Simulation summary

ZnPbP8 in P4/nmm, temperature: 600 by scattering in proportion to the density of states in r2SCAN with spin-orbit coupling -> thermopower of the undoped material at 600 K with DOS-proportional scattering -175 uV/K